According to r2SCAN+rVV10, hexagonal Sb2Te has a vibrational free energy at 50 K of 16 meV/atom, a vibrational free energy at 100 K of 8 meV/atom, a vibrational free energy at 200 K of -24 meV/atom, a vibrational free energy at 298 K of -67 meV/atom, a vibrational free energy at 600 K of -245 meV/atom and a vibrational free energy at 1000 K of -540 meV/atom.

At the r2SCAN+U level, Ca2AlWO6 (space group P21/c) shows a vibrational free energy at 50 K of 69 meV/atom, a vibrational free energy at 100 K of 68 meV/atom, a vibrational free energy at 200 K of 60 meV/atom, a vibrational free energy at 298 K of 45 meV/atom, a vibrational free energy at 600 K of -36 meV/atom and a vibrational free energy at 1000 K of -199 meV/atom.

At the DFT-r2SCAN level, ordered Sr0.5Ca0.5F2 (space group P4/mmm) shows a vibrational free energy at 50 K of 43 meV/atom, a vibrational free energy at 100 K of 42 meV/atom, a vibrational free energy at 200 K of 30 meV/atom, a vibrational free energy at 298 K of 8 meV/atom, a vibrational free energy at 600 K of -99 meV/atom and a vibrational free energy at 1000 K of -299 meV/atom.

According to r2SCAN+U, NaFe(SeO4)2 (space group C2/m) has a vibrational free energy at 50 K of 72 meV/atom, a vibrational free energy at 100 K of 70 meV/atom, a vibrational free energy at 200 K of 59 meV/atom, a vibrational free energy at 298 K of 41 meV/atom, a vibrational free energy at 600 K of -48 meV/atom and a vibrational free energy at 1000 K of -221 meV/atom.

According to r2SCAN+rVV10, Mg2HgCdSe4 (space group I-42m) has a vibrational free energy at 50 K of 27 meV/atom, a vibrational free energy at 100 K of 20 meV/atom, a vibrational free energy at 200 K of -4 meV/atom, a vibrational free energy at 298 K of -40 meV/atom, a vibrational free energy at 600 K of -193 meV/atom and a vibrational free energy at 1000 K of -454 meV/atom.

At the DFT-r2SCAN level, filled skutterudite EuFe4P12 shows a vibrational free energy at 50 K of 56 meV/atom, a vibrational free energy at 100 K of 55 meV/atom, a vibrational free energy at 200 K of 47 meV/atom, a vibrational free energy at 298 K of 32 meV/atom, a vibrational free energy at 600 K of -56 meV/atom and a vibrational free energy at 1000 K of -229 meV/atom.

According to DFT-r2SCAN, Y4C3 (space group I-43d) has a vibrational free energy at 50 K of 49 meV/atom, a vibrational free energy at 100 K of 46 meV/atom, a vibrational free energy at 200 K of 33 meV/atom, a vibrational free energy at 298 K of 10 meV/atom, a vibrational free energy at 600 K of -98 meV/atom and a vibrational free energy at 1000 K of -298 meV/atom.

According to r2SCAN+rVV10, Hg2SiTe4 (space group I-4) has a vibrational free energy at 50 K of 20 meV/atom, a vibrational free energy at 100 K of 12 meV/atom, a vibrational free energy at 200 K of -20 meV/atom, a vibrational free energy at 298 K of -63 meV/atom, a vibrational free energy at 600 K of -237 meV/atom and a vibrational free energy at 1000 K of -528 meV/atom.

According to r2SCAN+U, Magnéli phase V5O9 (space group P-1) has a vibrational free energy at 50 K of 70 meV/atom, a vibrational free energy at 100 K of 69 meV/atom, a vibrational free energy at 200 K of 63 meV/atom, a vibrational free energy at 298 K of 50 meV/atom, a vibrational free energy at 600 K of -25 meV/atom and a vibrational free energy at 1000 K of -181 meV/atom.

At the r2SCAN+U level, MnCr2SnO6 (space group R3) shows a vibrational free energy at 50 K of 71 meV/atom, a vibrational free energy at 100 K of 70 meV/atom, a vibrational free energy at 200 K of 63 meV/atom, a vibrational free energy at 298 K of 50 meV/atom, a vibrational free energy at 600 K of -27 meV/atom and a vibrational free energy at 1000 K of -183 meV/atom.

At the DFT-r2SCAN level, ordered ZrSb0.5P0.5 (space group P63/mmc) shows a vibrational free energy at 50 K of 37 meV/atom, a vibrational free energy at 100 K of 34 meV/atom, a vibrational free energy at 200 K of 18 meV/atom, a vibrational free energy at 298 K of -8 meV/atom, a vibrational free energy at 600 K of -130 meV/atom and a vibrational free energy at 1000 K of -350 meV/atom.

At the DFT-r2SCAN level, PbReO4Cl (space group Pmn21) shows a vibrational free energy at 50 K of 58 meV/atom, a vibrational free energy at 100 K of 52 meV/atom, a vibrational free energy at 200 K of 33 meV/atom, a vibrational free energy at 298 K of 5 meV/atom, a vibrational free energy at 600 K of -119 meV/atom and a vibrational free energy at 1000 K of -337 meV/atom.